Computed values

Task: estimate the r²SCAN+rVV10 result for CdSnAs$_{2}$ (110) on a BAs (110) substrate.
Answer: work of separation 1.15 J/m2, minimum interfacial distance 2.06 Å and interface dipole potential -0.49 eV

Task: estimate the HSE06 + SOC result for p-type transport in triclinic InSe$_{3}$ in #1.
Answer: thermopower at 300 K for a doping level of 1e+18 cm⁻³ 602 uV/K, thermopower at 300 K for a doping level of 1e+19 cm⁻³ 405 uV/K, thermopower at 300 K for a doping level of 1e+20 cm⁻³ 220 uV/K and thermopower at 300 K for a doping level of 1e+21 cm⁻³ 59 uV/K

Task: estimate the r2SCAN result for tetragonal Ru$_{3}$Zr$_{5}$ in #123.
Answer: elastic stiffness C11 299 GPa, elastic stiffness C12 90.4 GPa, elastic stiffness C13 96.7 GPa, elastic stiffness C33 235 GPa, elastic stiffness C44 66.0 GPa and elastic stiffness C66 50.6 GPa

Task: estimate the r²SCAN, from the Fermi surface result for hP16-B$_{3}$W in #194.
Answer: direction-averaged plasma frequency 2.89 eV

Task: estimate the r2SCAN result for Sc2HfGe2 in P4/mbm.
Answer: average volume per atom 19.7 Å^3/atom

Q: What does Meep, on r²SCAN+rVV10 give for monoclinic PdSe$_{4}$Ti$_{2}$ in #12 (gap: HSE06)?
A: The mask-induced best-focus difference between two pitches is 7.0 nm and the contrast of the reticle's dense line/space pattern is 96.2 %.

Task: estimate the HSE06 result for Pt on Al's site in amorphous Zr2Al2O7 (mean over sites) (remark: this method missed its lab check; a learned potential made the glass; only 2 of 6 sites gave a value).
Answer: vertical level position in the gap measured from E$_{V}$, charge change -1 to -2 5.63 eV and E$_{C}$ − E$_{t}$, vertical transition -1 → -2 -0.33 eV

Task: estimate the r2SCAN result for monoclinic O$_{2}$Pb$_{2}$SeSr in #11 (at 600 kelvin).
Answer: median group velocity of heat-carrying phonons along the direction of lowest thermal conductivity 0.93 km s⁻¹ and median phonon lifetime (heat-carrying modes, minimum-κ direction) 4.6 ps

Q: What does r²SCAN with HSE06 band edges give for Cr on Cu's site in Cu2CdSiSe4 in Pmn21 (in the growth that favours it most)?
A: The E$_{form}$ (E$_{F}$ at midgap) is 1.50 eV.

Task: estimate the PET-OMat-S (machine-learned potential) result for orthorhombic Ag$_{2}$HgPbS$_{2}$Se$_{2}$ in #42 (remark: metallic, and in good metals electrons carry most of the heat; the lattice part leaves out scattering by electrons, so may be too high).
Answer: lowest zone-center optical phonon frequency (negative if imaginary) 26.52 cm-1, isotropic average of the lattice thermal conductivity tensor at 300 K 0.965 W m-1 K-1 and directionally averaged lattice thermal conductivity at 300 K without isotope scattering 0.968 W m-1 K-1

Q: What does r2SCAN give for rhombohedral AuRh$_{2}$Sn$_{4}$ in #166?
A: The Rh-site V$_{zz}$ is -4.09 ×10²¹ V/m² and the quadrupole asymmetry parameter for rhodium is 0.00.

Task: estimate the HSE06 result for orthorhombic Cu$_{2}$HgS$_{2}$Se$_{2}$Si in #42.
Answer: ε$_{∞}$ 7.61, refractive index (RI) 2.76, optical anisotropy Δn 0.223, normal-incidence reflectivity from ε$_{∞}$ 0.219 and electronic contribution to the polarizability 27.4 Å³ per formula unit

Q: What does r²SCAN with HSE06 band edges give for interstitial H in monoclinic Bi$_{2}$O$_{6}$S in #15 (at the allowed chemical potentials that minimize its formation energy)?
A: The E$_{form}$ (E$_{F}$ at midgap) is 0.89 eV.

Q: What does r²SCAN+rVV10 give for TlLaP2Se6 in P21/c?
A: The avg. Bader charge (Tl) is 0.61 e, the avg. Bader charge (La) is 1.87 e, the avg. Bader charge (P) is 0.41 e and the avg. Bader charge (Se) is -0.55 e.

Q: What does r²SCAN+rVV10 give for PtSe$_{2}$ (0001) on a MgV$_{2}$O$_{6}$ (001) substrate (remark: this method failed a lab check: work of separation)?
A: The work of separation is 0.34 J/m2.

Q: What does DD-r²SCANH give for orthorhombic CsF$_{7}$LuY in #38?
A: The computed energy band gap is 12.05 eV.

Task: estimate the r2SCAN result for monoclinic P$_{2}$SbSe$_{3}$Y$_{6}$ in #12.
Answer: Sb-site V$_{zz}$ 1.42 ×10²¹ V/m², quadrupole asymmetry parameter for antimony 0.72, magnitude of C$_{Q}$(Sb) 18.7 MHz, maximum antimony nuclear quadrupole resonance (NQR) frequency 5.18 MHz, P-site V$_{zz}$ 0.51 ×10²¹ V/m² and quadrupole asymmetry parameter for phosphorus 0.82

Q: What does r2SCAN give for the (110) surface of HfZr2TiN4 in P4mm (6.7 Å film)?
A: The mean nearest-neighbour (NN) spacing is 2.157 Å, the separation of the film's two opposite outermost atomic planes is 4.731 Å and the minimum interatomic distance is 1.993 Å.

Task: estimate the PBEsol result for orthorhombic S$_{3}$Sc$_{2}$ in #70 (ε_[001] = +1.6%, uniaxial).
Answer: average volume per atom 20.7 Å^3/atom

Q: What does r²SCAN+rVV10 give for rhombohedral Sb$_{2}$SeTe$_{2}$ in #160?
A: The one-dimensional rms displacement of Sb atoms at 298 K is 0.139 Å, the one-dimensional rms displacement of Te atoms at 298 K is 0.111 Å and the one-dimensional rms displacement of Se atoms at 298 K is 0.126 Å.

Q: What does PBEsol give for rhombohedral AlNb$_{2}$Ru$_{4}$Ti in #166 (ordered R$\bar{3}$m structure with 50% unlike-atom pairs)?
A: The enthalpy of formation is -0.55 eV per atom.

Q: What does r2SCAN give for orthorhombic La$_{2}$Pt$_{6}$SbSi in #59?
A: The La 5d electron count per atom (filled states) is 1.9, the occupied La 5d band centre relative to E$_{F}$ is -3.18 eV, the La 4f electron count per atom (filled states) is 0.2, the occupied La 4f band centre relative to E$_{F}$ is -2.47 eV, the Pt 5d electron count per atom (filled states) is 9.0 and the occupied Pt 5d band centre relative to E$_{F}$ is -3.50 eV.

Q: What does r2SCAN give for antiperovskite CInLa$_{3}$?
A: The interband ε$_{2}$ at 0.5 eV is 27, the interband ε$_{2}$ at 0.75 eV is 24, the interband ε$_{2}$ at 1 eV is 21, the interband ε$_{2}$ at 1.25 eV is 25, the interband ε$_{2}$ at 1.5 eV is 20 and the interband ε$_{2}$ at 2 eV is 19.

Task: estimate the r²SCAN with HSE06 band edges result for Pb vacancy in PbB4O7 in Pmn21.
Answer: number of unpaired spins in charge state -1 1 and number of unpaired spins in charge state -2 0.00